Calculated properties

[EAM (force field)] FeAlCo2 [P4/mmm, #123]: unit cell volume = 48.21 Å³, number of formula units Z = 1
[DFT-r2SCAN] Au5In2Ge [P1]: cell volume V = 157.9 Å³, number of formula units Z = 1
[DFT-HSE06] AlGa3PAs3 [R3m, #160]: unit cell volume (hexagonal axes) = 535.0 Å³, number of formula units Z = 3
[r2SCAN+rVV10] Al2ZnTe4 [C2/m, #12]: conventional cell volume (Z = 4) = 894.0 Å³, volume per atom = 31.93 Å³